Calculated properties

CaYAgS3 in C2/m was studied in r2SCAN+rVV10, where its net moment equals 0.00 μB/atom.
LaI3 in Cmcm was studied in r2SCAN+rVV10, where its energy of formation equals -1.77 eV/atom. When it is measured, the formation enthalpy is -657.3 kJ/mol (298 K).